Computed values

Crystal; Space group; Functional; Unit cell volume (hexagonal axes, Z = 6) [Å³]; Volume per atom [Å³]
FeY3O6; R-3, rhombohedral; r2SCAN+U; 819.0; 13.65